PET-OMAD-S (machine-learned potential) predicts that GaVS4 in Cmcm has a unit cell volume (Z = 4) of 490.6 Å³ and a volume per atom of 20.44 Å³.

DFT-LDA gives InN (indium nitride) in P6_3/mmc a volume of the conventional unit cell (4 atoms) of 51.53 Å³ and a volume per atom of 12.88 Å³.

DFT (PBEsol) gives CsAuF6 (cesium hexafluoroaurate) in R-3 a cell volume (hexagonal axes) of 434.2 Å³, a number of formula units Z of 3 and a volume per atom of 18.09 Å³.

DFT (r2SCAN) predicts that PdHgS2 in P3m1 (remark: doubtful: it relaxed to a cell whose proportions differ from the given one's by over 8%) has a unit-cell volume of 89.65 Å³, a number of atoms in the cell of 4 and a volume per atom of 22.41 Å³.

PET-MAD-S 1.6 (machine-learned potential) predicts that BaZrF6 in Fm-3m has a volume of the unit cell of 790.0 Å³, a number of formula units Z of 4 and a volume per atom of 24.69 Å³.

DFT (r2SCAN) predicts that SrAc2S2H4 in I4/mmm has a volume of the unit cell of 345.3 Å³ and a number of atoms in the cell of 18.

DFT (r2SCAN) gives Li6PSe5Cl in F-43m a unit cell volume (Z = 4) of 1239 Å³ and a volume per atom of 23.84 Å³.

DFT (PBEsol) predicts that TiIrPd2Si4 in Pm has a unit cell volume of 112.8 Å³, a number of atoms in the cell of 8 and a volume per atom of 14.10 Å³.